Zr2SnSiO8 (P-1)
functional: PBEsol
unit-cell volume: 134.7 Å³
number of formula units Z: 1

lead-tin yellow type I (SnPb2O4) (No. 135)
functional: r²SCANh
volume of the conventional unit cell (28 atoms): 489.2 Å³

SnHfO4 (No. 88)
functional: r2SCAN
volume of the unit cell (24 atoms): 271.6 Å³
volume per atom: 11.32 Å³

Ge5Si3 (P3m1)
functional: GFN1-xTB (tight binding)
volume of the unit cell: 187.4 Å³
number of formula units Z: 1
volume per atom: 23.42 Å³

BGaP2 (P-4m2)
functional: PBE
cell volume V: 64.60 Å³
number of formula units Z: 1
volume per atom: 16.15 Å³

Pt2SnS2Se4 (No. 12)
functional: HSE06+D3
cell volume V (18 atoms): 399.4 Å³

NbYB4 (No. 55)
functional: r2SCAN
unit-cell volume (Z = 4): 264.2 Å³
volume per atom: 11.01 Å³

Ti3RhIr8 (P2/m)
functional: HSE12s
cell volume V (Z = 1): 167.5 Å³

Ti2CrSiC4 (No. 156)
functional: r2SCAN
unit-cell volume: 95.28 Å³
number of formula units Z: 1

hexagonal perovskite Nb4Ba5O15
functional: optB88-vdW
conventional cell volume: 347.3 Å³
number of formula units Z: 1

K3Y2Zr4Co4Bi5Se2 (R3m)
functional: r²SCAN+rVV10
volume of the conventional unit cell (hexagonal axes, Z = 3): 1645 Å³
volume per atom: 27.41 Å³

InZr4SiC2 (No. 187)
functional: SevenNet-l3i5 (machine-learned potential)
volume of the unit cell: 140.1 Å³
number of atoms in the cell: 8
volume per atom: 17.52 Å³

AlInZnZr (No. 47)
functional: r2SCAN
unit cell volume: 73.36 Å³
number of formula units Z: 1

hexagonal MnNiGe (P63/mmc)
functional: r2SCAN
cell volume: 78.54 Å³
number of formula units Z: 2

Sc4P3S (Cmmm)
functional: HSE06
unit cell volume (Z = 2): 293.6 Å³

Al5GaP6 (No. 25)
functional: GFN1-xTB (tight binding)
volume of the unit cell (Z = 1): 259.3 Å³

HfMnF6 (No. 148)
functional: r2SCAN
remark: doubtful: the cell may not be fully relaxed
cell volume (hexagonal axes, 24 atoms): 411.1 Å³

Y4C2Se (No. 166)
functional: rev-vdW-DF2
volume of the conventional unit cell (hexagonal axes, 21 atoms): 451.5 Å³

D022 Al3Nb
functional: PBE+rVV10L
volume of the conventional unit cell: 127.3 Å³
number of formula units Z: 2
volume per atom: 15.91 Å³

orthorhombic HfPbO3 (No. 55)
functional: B3LYP
unit cell volume (40 atoms): 582.8 Å³

ReVTa2 (No. 225)
functional: r2SCAN
unit cell volume: 255.4 Å³
number of formula units Z: 4

Pb2Co (No. 140)
functional: PBEsol
unit cell volume: 241.7 Å³
number of formula units Z: 4

SnPtLu (No. 189)
functional: r²SCAN+rVV10
unit cell volume: 184.8 Å³
number of atoms in the cell: 9

LuRu3B2 (P6/mmm)
functional: PBE
cell volume V (Z = 1): 78.30 Å³